Computed values

We ran r2SCAN on Au4Ga2Sn (space group R-3m) and found that its V/N is 20.4 Å³/atom.

When HoRh2 (space group Fd-3m) is calculated with revPBE+D3, the formation energy from the elements is -0.72 eV atom⁻¹.

When NbRhPt2 (space group P4/mmm, no. 123) is calculated with r2SCAN, the NN Nb–Rh separation is 2.76 Å and the Pt–Pt nearest-neighbor distance is 2.76 Å.

We ran HSE06 on C12H26Cl2N2O2 (space group P-1, no. 2) and found that its theoretical E_g is 7.08 eV.

We ran r2SCAN+rVV10 on La6ScSe8 (space group Fm-3m, no. 225) and found that its formation energy from the elements is -2.22 eV atom⁻¹.

When Hf2Ru5GaSi2 (space group P4/mbm) is calculated with r2SCAN, the hafnium 5d density of states at the Fermi energy per eV per hafnium atom is 0.25, the ruthenium 4d density of states at the Fermi energy per eV per ruthenium atom is 0.37, the gallium 4s density of states at the Fermi energy per eV per gallium atom is 0.010, the gallium 4p density of states at the Fermi energy per eV per gallium atom is 0.092 and the silicon 3p density of states at the Fermi energy per eV per silicon atom is 0.089.

We ran r2SCAN+U on FeSnF6 (space group C2/m, no. 12) and found that its hull distance is 14 meV per atom, its density is 3.82 g/cm³ and its heat of formation with spin-orbit effects included is -2.658 eV atom⁻¹.

When Fe3Co (space group P4/nmm) is calculated with r2SCAN, the mean Bader atomic volume of iron is 11.5 Å³ and the mean Bader atomic volume of cobalt is 11.6 Å³.